Calculated properties

B5P2As2Sb (Imm2, No. 44) by DFT-PBEsol → cell volume 269.6 Å³, number of formula units Z 2
rock-salt InN (Fm-3m) by DFT-PBE → cell volume 103.6 Å³, number of formula units Z 4, volume per atom 12.95 Å³
Ti2CO (P4/mmm) by SevenNet-0 (machine-learned potential) → cell volume 40.34 Å³, number of atoms in the cell 4
YGa (Cmcm, No. 63) by PET-OMAD-S (machine-learned potential) → cell volume 185.0 Å³, number of formula units Z 4
Zr2ZnGa2 (Fdd2) by DFT-r2SCAN → cell volume (40 atoms) 714.4 Å³
CaY2Mg3 (P4/mmm) by DFT-r2SCAN → cell volume 173.3 Å³, number of atoms in the cell 6
Sr3Os2MnO9 (Cmcm, No. 63) by PBE+U → cell volume (Z = 4) 806.4 Å³
CeTiGe (P4/nmm, No. 129) by DFT-r2SCAN → cell volume (Z = 2) 136.4 Å³, volume per atom 22.73 Å³